Formula	Case	Theory	Remark	Result
wurtzite beryllium oxide	S diffusing interstitially, -2 charge state	HSE06	-	migration barrier (in all three dimensions) 3.60 eV
wurtzite gallium nitride	O diffusing interstitially, neutral	RPA+ on HSE06's orbitals	this method missed its lab check	migration barrier (within the (0 0 1) plane) 1.86 eV
rock-salt magnesium oxide	diffusion of O-site C via O vacancies, -2 charge state	r2SCAN	-	migration barrier (in all three dimensions) 4.68 eV; top of the highest hop in which the guest moves 4.68 eV
polar orthorhombic hafnium oxide	B diffusing interstitially, +3 charge state	HSE06	-	migration barrier (along [0 0 1]) 0.74 eV
rhombohedral lanthanum aluminate	Ag diffusing interstitially, +1 charge state	r2SCAN	this method missed its lab check	migration barrier (in all three dimensions) 1.25 eV
Si	Cr migration by the interstitial mechanism, diamond-cubic, charge +1, unpaired electrons: 5	HSE06	-	migration barrier (in all three dimensions) 0.75 eV
zinc-blende cadmium telluride	N diffusing interstitially, +1 charge state, unpaired electrons: 2	r2SCAN	-	migration barrier (in all three dimensions) 0.92 eV
ordered crystalline IGZO	Co diffusing interstitially, +2 charge state, unpaired electrons: 3	r2SCAN	-	migration barrier (along [0 1 0]) 0.30 eV; upper bound on the migration barrier (within the (0 0 1) plane) 0.70 eV
β-gallium oxide	diffusion of Ga-site Ca via Ga vacancies, -4 charge state	r2SCAN	The guest and the vacancy have formal charges of one sign, so they may repel, and be kept together only by the definition; In r2SCAN a form with the empty site further from the guest, or the host further rearranged, lies up to 0.5 eV below the lowest compact form; The r2SCAN search in 90 sites also met a path whose top is at only about 1.8 eV	migration barrier (along [0 1 0]) 2.16 eV; top of the highest hop in which the guest moves 1.54 eV; upper bound on the migration barrier (within the (2 0 -1) plane) 2.55 eV; upper bound on the migration barrier (in all three dimensions) 2.98 eV
zircon-type ZrSiO4	S diffusing interstitially, +2 charge state	HSE06	-	migration barrier (along [0 0 1]) 1.63 eV
fcc gold	diffusion of Au-site Mo via Au vacancies	r2SCAN	-	migration barrier (in all three dimensions) 1.16 eV; top of the highest hop in which the guest moves 1.16 eV; activation energy of diffusion 1.55 eV; vacancy formation energy 0.46 eV; solute-vacancy binding energy (positive if they attract) 0.07 eV
In2O3	W migration by the interstitial mechanism, bixbyite, charge +6	RPA+ on r²SCAN's orbitals	r2SCAN's barrier changed by -1.14 eV from the smaller supercell to the larger, so it may not be converged in the cell's size; In r2SCAN a form with the displaced host atom further from the guest, or the host further rearranged, lies up to 1.2 eV below the lowest compact form; this method missed its lab check	migration barrier (in all three dimensions) 1.97 eV